crystal  symmetry  functional  electrons outside the atoms per formula unit
orthorhombic BiCa3Te  Cmce  r2SCAN+rVV10  0.39